Calculated properties

## Gd₂₄Ga₈O₄₇ (space group Pm)
HSE06 hybrid DFT results
theoretical band gap with spin-orbit coupling: 3.56 eV

## AlSb0.891As0.109 (space group F-43m), random alloy
HSE06 hybrid DFT results
theoretical band gap with spin-orbit coupling: 1.55 eV
least direct gap at the points calculated: 2.95 eV
theoretical gap bowing: 0.63 eV